## B2 LaMg in Pm-3m
DFT-r2SCAN results
EPC constant λ: 0.62
share of the total EPC constant due to the three lowest-frequency phonon branches: 74 %
critical temperature for superconductivity: 1.7 K
anisotropic Tc: 1.8 K
Tc (McMillan): 1.9 K
critical temperature Tc estimated with the Allen–Dynes equation: 2.0 K